formula	symmetry	functional	remark	result
InNaS	P4/nmm	r2SCAN	-	total magnetic moment per formula unit 0.00 μB
zinc-blende GeSi	F-43m	HSE06+D3	-	net moment 0.00 μB/formula unit
B2HoRu	Pnma	r2SCAN	4f moments left out	magnetic moment 0.00 μB/formula unit
GeO5SrZr	C2/c	PBEsol	-	magnetic moment 0.00 μB per formula unit